DFT results

| crystal | symmetry | theory | magnetic moment per formula unit [μB] |
|---|---|---|---|
| TlNpO4 | C2/c | DFT-r2SCAN | 0.00 |
| BaHgCd2ZnTe5 | P212121 | r2SCAN+rVV10 | 0.00 |